Crystal, Space group, System, Functional, Remark, Result, expt.
LaPtSbO₆, "P312, trigonal", mobile holes (h⁺), HSE06 + spin-orbit coupling, "The holes are so heavy that they may hop rather than move in bands, which the calculation assumes", "Seebeck coefficient (1e+18 cm⁻³ doping, 900 K) 856 μV/K; Seebeck coefficient (1e+19 cm⁻³ doping, 900 K) 657 μV/K; Seebeck coefficient (1e+20 cm⁻³ doping, 900 K) 459 μV/K; Seebeck coefficient (1e+21 cm⁻³ doping, 900 K) 258 μV/K", -
PbAs2O6, P-31m, "Si on As's site, in the growth that favours it most", r2SCAN with HSE06 band edges, further charges may be stable, defect formation energy E^f for a mid-gap Fermi level 0.45 eV, -
K2TiF6, P63mc, -, DFT (r2SCAN), -, frequency of the strongest IR mode 564 cm⁻¹; absolute infrared intensity of the most intense band 1405 km/mol; summed IR intensity ΣI_IR 2669 km/mol; maximum polar-mode LO frequency ω_LO 671 cm⁻¹, -
molybdenum mononitride, "P6₃/mmc, hexagonal", -, "PBEsol+DMFT at 600 K, paramagnetic", -, mass enhancement m*/m from DFT+DMFT 1.12; Sommerfeld coefficient γ per formula unit from DMFT 1.9 mJ/(mol K²); DMFT instantaneous local magnetic moment 1.67 Bohr magnetons; long-time μ_loc (DMFT) 0.08 Bohr magnetons; energy gap from paramagnetic DMFT 0.0 eV, "MoN (hexagonal, ordered, P63mc): band gap = 0 eV (a metal, no gap)"